Simulation summary

| crystal | space group | functional | density ρ [g/cm^3] | energy above the lowest-energy combination of other phases [meV atom⁻¹] | E_coh [eV per atom] |
|---|---|---|---|---|---|
| AcI3 | Cmcm, #63 | r²SCAN+rVV10 | 6.12 | 6 | 3.89 |